First-principles data

1. Co-Pt-Ni compound CoPt2Ni2 (R3m): PBEsol+DMFT electronic heat capacity coefficient γ 77.80 mJ/(mol K²)
2. La-Ru-Al compound La4RuAl (C2/c): DFT (r2SCAN) energy above hull 68 meV/atom, cohesive energy 4.54 eV/atom, states at Fermi level 1.11 per eV per atom, unenhanced Sommerfeld coefficient 15.78 mJ/(mol K²), density 6.24 g/cm³
3. La4N2Se3 (C2/c): r2SCAN+rVV10 isochoric heat capacity (50 K) 76.5 J/(mol K), isochoric heat capacity (100 K) 141.3 J/(mol K), isochoric heat capacity (200 K) 188.1 J/(mol K), isochoric heat capacity (298 K) 205.2 J/(mol K), isochoric heat capacity (600 K) 218.7 J/(mol K), isochoric heat capacity (1000 K) 222.3 J/(mol K)
4. W-Ir-Rh-Al compound W4IrRhAl6 (P-3m1): PBEsol+DMFT electronic heat capacity coefficient γ 15.40 mJ/(mol K²)